{"formula": "LaPdCu2", "sg": "Pnma", "xc": "r2SCAN+rVV10", "cell volume (16 atoms) [Å³]": 293.4}
{"formula": "Cu2Al3", "sg": "P-3m1", "xc": "PET-OMat-S (machine-learned potential)", "cell volume [Å³]": 74.38, "number of atoms in the cell": 5, "volume per atom [Å³]": 14.88}
{"formula": "monoclinic LaO2", "sg": "C2/m", "xc": "PBEsol", "cell volume (12 atoms) [Å³]": 181.1}
{"formula": "monoclinic CoPdNi2", "sg": "C2/m", "xc": "EAM (force field)", "cell volume (8 atoms) [Å³]": 97.05}
{"formula": "1T-VCl2", "sg": "P-3m1", "xc": "LDA", "remark": "not the ground state", "cell volume [Å³]": 58.37, "number of atoms in the cell": 3}
{"formula": "tetragonal ordered Cd0.5Zn0.5S", "sg": "P-4m2", "xc": "PW91", "cell volume (4 atoms) [Å³]": 91.98}
{"formula": "tetragonal Pd2AuIn2", "sg": "P4/mbm", "xc": "MACE-MPA-0 (machine-learned potential)", "cell volume (Z = 2) [Å³]": 190.2, "volume per atom [Å³]": 19.02}
{"formula": "Pd4Au3Ag2Cd3", "sg": "P-3m1", "xc": "r2SCAN", "cell volume [Å³]": 205.3, "number of atoms in the cell": 12}